DFT results

Cu2RhTi [I4/mmm, No. 139]; r²SCAN; cell volume V (8 atoms) 104.2 Å³